First-principles data

According to r2SCAN, PbYCuS3 [Pnma] has an electron m* (∥ b) of 0.54 m₀, an electron effective mass along c of 0.65 m₀ and an electron effective mass along a of 3.6 m₀.
At the r2SCAN level, an isolated Bi solute atom in Hf3AlN [Cmcm, orthorhombic] (remark: it replaces Al) shows a solution enthalpy at the solid solubility limit of 0.32 eV and a solute misfit volume of 6.8 Å³ per solute atom.
According to r2SCAN, a (041)-oriented surface of Cu4ZnSi2S7 [Cc, monoclinic] has a surface energy γ of 0.46 J m⁻².
At the r2SCAN+rVV10 level, Na2AgBi [Cmcm, orthorhombic] shows a cell volume per atom of 26.8 Å³/atom.
At the r2SCAN level, PdPtGe2 [P21/m, monoclinic] shows a C46 of -2.0 GPa.
According to r2SCAN+rVV10 shifted to the HSE06 gap, TlErIn2Br6 [R3, rhombohedral] (remark: 4f levels left out) has a direct absorption onset at α = 1 μm⁻¹ of 3.65 eV, a calculated absorption threshold measured from the band-gap energy of 0.09 eV, a direct absorption onset at α = 10 μm⁻¹ of 3.93 eV, a direct absorption coefficient at 589 nm of 0.00 per μm and an ideal solar cell efficiency for a 0.5 μm thick absorber with direct absorption only of 0.7 %.
At the PET-OMat-S (machine-learned potential) level, Ca2CuFeO3Se [P4/nmm] shows an isotropic shear modulus μ (Hill approximation) of 42.07 GPa, an aggregate Young's modulus Y (VRH) of 109.3 GPa, a second-order elastic constant C11 of 157.0 GPa, a second-order elastic constant C12 of 87.99 GPa, a second-order elastic constant C13 of 56.83 GPa and a second-order elastic constant C33 of 117.0 GPa.
According to r2SCAN, Mg4Pd2PtAu [R-3m, rhombohedral] has a spectral reflectance R(λ) at 450 nm of 62 %, a spectral reflectance R(λ) at 550 nm of 62 %, a spectral reflectance R(λ) at 633 nm of 75 % and a spectral reflectance R(λ) at 650 nm of 77 %.